Simulation summary

Calculations on cubic TaCo4Zn (space group F-43m) with DFT-r2SCAN yield a theoretical bandgap energy of 0.00 eV.

With DFT-PBEsol, we obtain for orthorhombic KHg2AlS4 (space group I222) a theoretical bandgap energy of 1.52 eV.

Calculations on triclinic In2(N2H6)F8·2H2O (space group P-1) with r2SCAN+rVV10 yield a theoretical bandgap energy of 5.78 eV.

Calculations on tetragonal K2SrSnTe4 (space group I-42m) (-0.75% uniaxial strain along [100]) with HISS+SOC yield a theoretical bandgap energy of 1.85 eV.